{"compound": "RuOsSb4", "space_group": "P2/m, #10", "system": "189Os Mössbauer effect", "method": "r²SCAN", "Os isomer shift relative to a ¹⁸⁹Ir source [mm/s]": 0.98}
{"compound": "NaAgOsCl6", "space_group": "P-31c, #163", "system": "189Os Mössbauer effect", "method": "r²SCAN", "Os isomer shift relative to a ¹⁸⁹Ir source [mm/s]": 1.15}
{"compound": "RbPtOsO6", "space_group": "Imma, #74", "system": "189Os Mössbauer effect", "method": "r²SCAN", "Os isomer shift relative to a ¹⁸⁹Ir source [mm/s]": -1.31}
{"compound": "U2Os2Zn", "space_group": "Immm, #71", "system": "189Os Mössbauer effect", "method": "r²SCAN", "Os isomer shift relative to a ¹⁸⁹Ir source [mm/s]": -1.75}